DFT results

Rb2ZnGeTe4 [I-42m, no. 121] was studied in r²SCAN, where its calculated E_gap equals 0.86 eV. Ni3RhPd intermetallic [P-1, no. 2] was studied in r²SCAN, where its calculated E_gap equals 0.00 eV. copper tin antimonide (CuSnSb) [F-43m, no. 216] was studied in HSE06, where its calculated E_gap equals 0.00 eV. Within HISS+SOC, In2Al4AsPSb4 [Cm, no. 8] is found to have a calculated E_gap of 0.44 eV. barium hafnium manganese oxide (Ba3HfMn2O9) [P-3m1, no. 164] was studied in DD-r2SCANH, where its calculated E_gap equals 2.65 eV. Within LDA, Zn2AlNO2 [Cmc21, no. 36] is found to have a calculated E_gap of 2.07 eV. Within r²SCAN, Ti3Sn7O20 [Cmmm] is found to have a calculated E_gap of 2.37 eV. Ta3Mo [P4/nmm] was studied in HSE12+SOC, where its calculated E_gap equals 0.00 eV. AsOF [P21/c] was studied in HSE06, where its calculated E_gap equals 5.40 eV. MgAs2O6 [P-31m, no. 162] was studied in DD-r2SCANH with spin-orbit coupling, where its calculated E_gap equals 6.86 eV. Cd2MgSSe2 [P-3m1, no. 164] was studied in SCAN+rVV10, where its calculated E_gap equals 0.78 eV. silver lead bromide (Ag2PbBr4) [C2/m, no. 12] ((010) biaxial strain, ε = -0.75%) was studied in RS-DDH, where its calculated E_gap equals 4.06 eV.